First-principles data

Within r²SCAN+U, BaCuVO4 [P21] is found to have a calculated least direct gap of 2.46 eV. Zn2HfGeO6 [P21/c] was studied in DFT-r2SCAN, where its calculated least direct gap equals 3.20 eV. AgGa3(BO3)4 [R32] was studied in DFT-HSE06, where its calculated least direct gap equals 0.22 eV. Within DFT-HSE06, C11H10N2O3 [P21/m] is found to have a calculated least direct gap of 2.88 eV and a calculated band gap with spin-orbit coupling of 2.73 eV. Co(NH3)2Cl2 [C2/m] was studied in r²SCAN+U+rVV10, where its calculated least direct gap equals 3.34 eV. CeS2 [Pnma] was studied in DFT-HSE06, where its calculated least direct gap equals 1.70 eV. BaLaHfIrS6 [P21] was studied in HSEsol, where its calculated least direct gap equals 1.79 eV, its calculated band gap with spin-orbit coupling equals 1.58 eV, its density equals 6.52 g/cm³ and its energy above competing phases equals 111 meV/atom. Within DFT-HSE06, CaZn3O4 [Cm] is found to have a calculated least direct gap of 3.03 eV.